{"compound": "BiInTeO6", "space_group": "No. 163", "method": "r2SCAN meta-GGA", "energy of formation [eV per atom]": -1.4}
{"compound": "Ca3Co2Ga9", "space_group": "Immm", "method": "r2SCAN meta-GGA", "energy of formation [eV per atom]": -0.4}
{"compound": "TaFeNi14", "space_group": "No. 123", "method": "r2SCAN meta-GGA", "energy of formation [eV per atom]": -0.1}
{"compound": "Ti4TaAg3Al2", "space_group": "No. 99", "method": "AM05", "remark": "doubtful: it includes the strain energy of another functional's geometry", "energy of formation [eV per atom]": -0.1}